Calculated properties

Ca3MgS2O2 (Cmmm) by r²SCAN (remark: doubtful: the cell and its end members may not have kept one structure) => mixing enthalpy with respect to Cmmm Ca3MgO4 and Cmmm Ca3MgS4 315.3 meV atom⁻¹